Calculated properties

At the r²SCAN + spin-orbit coupling level, GaCsAsH [#156] shows a Δ_SO of 0.25 eV, a valence-band spin splitting Δ_v of 0.00 meV, a conduction-electron spin splitting of 0.00 meV and a CB spin-splitting coefficient α of 0.16 eV Å.
According to r²SCAN + spin-orbit coupling, Ag2ICl [I-42d] has a Δ_SO of 0.28 eV, a valence-band spin splitting Δ_v of 0.00 meV, a valence-band spin-splitting coefficient α of 0.07 eV Å and a conduction-electron spin splitting of 0.00 meV.
At the r²SCAN + spin-orbit coupling level, InAuHf [#216] shows a Δ_SO of 0.46 eV, a valence-band spin splitting Δ_v of 43 meV and a conduction-electron spin splitting of 0.00 meV.